DFT results

Lu2Se3 in Fddd by GGA-PBEsol => cell volume V (Z = 16) 2082 Å³, volume per atom 26.02 Å³
ordered Mg2RuAl0.5In0.5 in C2/m by GGA-PBEsol => cell volume V 582.8 Å³, number of atoms in the cell 32
Ga2TiV2 in P4/mbm by PET-MAD-S 1.6 (machine-learned potential) => cell volume (Z = 2) 146.5 Å³
In3Ga3WO12 in R3 by GGA-PBEsol => conventional cell volume (hexagonal axes) 643.2 Å³, number of formula units Z 3
ordered Ba0.5Ca0.5ZrO3 in Imm2 by MACE-MPA-0 (machine-learned potential) => conventional cell volume 289.9 Å³, number of atoms in the cell 20, volume per atom 14.49 Å³
SnPb in R-3m by GGA-PBEsol => volume of the conventional unit cell (hexagonal axes) 168.8 Å³, number of atoms in the cell 6, volume per atom 28.14 Å³
rhombohedral chromium(III) chloride by r2SCAN+rVV10 => cell volume V (hexagonal axes, 24 atoms) 526.5 Å³
ZnAlBO4 in I-4 by DFT-LDA => cell volume 137.5 Å³, number of formula units Z 2